Computed values

Calculations on trigonal ZnHg5Se5Te [#143] with GGA-PBEsol yield a cell volume V (Z = 1) of 343.4 Å³.

Calculations on rhombohedral Cu7Mo3Ti3 [#160] with r2SCAN+rVV10 yield a cell volume V (hexagonal axes, 39 atoms) of 518.7 Å³.

With PET-OMat-S (machine-learned potential), we obtain for tetragonal Ga2Ti2Fe [#127] a cell volume V (Z = 2) of 150.4 Å³.

With r2SCAN+D3(BJ), we obtain for BiInSb2Te6 [R3m] a cell volume V (hexagonal axes, 30 atoms) of 986.8 Å³.